formula & space group & functional & remark & net moment [μB/formula unit] \\
\hline
orthorhombic O$_{4}$SiV$_{2}$ & Pnma & r²SCAN+U & the magnetic order is undecided & 0.00 \\
tetragonal AsCaNZr & P4/nmm & r²SCAN & - & 0.00 \\
Al32O45 & R32 & r²SCAN & - & 0.00 \\
monoclinic IrPa$_{2}$S$_{6}$ & P2$_{1}$/c & r²SCAN & - & 1.00 \\